Calculated properties

1. AgPt7Ge2 in Cm: optB88-vdW cell volume (20 atoms) 340.5 Å³
2. SrTa4O11 in P6322: MACE-MPA-0 (machine-learned potential) cell volume (Z = 2) 430.8 Å³
3. Cs5Fe2O6 in C2/m: r2SCAN+rVV10 cell volume 614.4 Å³, number of formula units Z 2
4. Sr4GeSeTe4 in R3m: MACE-MPA-0 (machine-learned potential) cell volume (hexagonal axes) 1035 Å³, number of formula units Z 3
5. Zr3Hf5Si8 in Pm: WC cell volume 272.4 Å³, number of atoms in the cell 16
6. Ca2MgN in P63/mmc: DFT (r2SCAN) cell volume (Z = 2) 192.1 Å³
7. Sn4O5 in I4/m: DFT (PBE) cell volume 300.2 Å³, number of formula units Z 2, volume per atom 16.68 Å³
8. La3Ni2O6 in I4/mmm: DFT (r2SCAN) cell volume 303.4 Å³, number of formula units Z 2, volume per atom 13.79 Å³